First-principles data

With r2SCAN+rVV10, we obtain for trigonal SnNbSe4 in P312 a cell volume (72 atoms) of 1838 Å³ and a volume per atom of 25.53 Å³.

Calculations on monoclinic BaBi2O4 in C2/m with DFT (PBEsol) yield a volume of the unit cell of 289.9 Å³ and a number of atoms in the cell of 14.

With BEEF-vdW, we obtain for TbPdTl in P-62m a unit-cell volume of 208.9 Å³ and a number of atoms in the cell of 9.

Calculations on trigonal InGaNSb in P3m1 with MACE-MPA-0 (machine-learned potential) yield a cell volume of 89.79 Å³, a number of atoms in the cell of 4 and a volume per atom of 22.45 Å³.

Calculations on monoclinic KSH in P21/m with HSEsol yield a unit cell volume (6 atoms) of 135.2 Å³ and a volume per atom of 22.54 Å³.

Calculations on NiSn2O5 in Pmn21 with r2SCAN+U+rVV10 yield a cell volume V (Z = 4) of 365.8 Å³ and a volume per atom of 11.43 Å³.

Calculations on Ba2YBiO6 in C2/m with r2SCAN meta-GGA yield a unit cell volume of 317.4 Å³ and a number of atoms in the cell of 20.

With DFT (PBE), we obtain for rutile WO2 a unit cell volume (6 atoms) of 67.89 Å³.

With SevenNet-l3i5 (machine-learned potential), we obtain for LaLi5F8 in I-4m2 a volume of the unit cell (Z = 2) of 319.6 Å³ and a volume per atom of 11.42 Å³.

With r2SCAN meta-GGA, we obtain for Pd6InBBi in P-6 a unit cell volume (Z = 1) of 142.9 Å³.

Calculations on Co2PtPdSi4 in Pm with PET-OMat-S (machine-learned potential) yield a volume of the unit cell of 107.1 Å³ and a number of atoms in the cell of 8.

Calculations on rhombohedral SnGe in R-3m with DFT (PBEsol) yield a unit-cell volume (hexagonal axes) of 345.5 Å³ and a number of formula units Z of 6.

Calculations on orthorhombic ZnAlGaSe2S2 in P222 with DFT (PBEsol) yield a cell volume V (Z = 2) of 304.3 Å³ and a volume per atom of 21.74 Å³.

With DFT (PBE), we obtain for monoclinic Li2PdO2 in C2/c a cell volume of 217.2 Å³, a number of formula units Z of 4 and a volume per atom of 10.86 Å³.

Calculations on rhombohedral Sb2Al3As5 in R3m with SevenNet-0 (machine-learned potential) yield a cell volume (hexagonal axes, Z = 3) of 828.8 Å³.

Calculations on tetragonal CrInAl2 in I4/mmm with DFT (PBEsol) yield a unit cell volume (8 atoms) of 128.0 Å³.